InGaF6 (space group R-3), gap: HSE06; the Bethe-Salpeter equation (on r2SCAN's bands, from HSE06's gap); photon energy of the first bright exciton (counted from HSE06's gap) 5.90 eV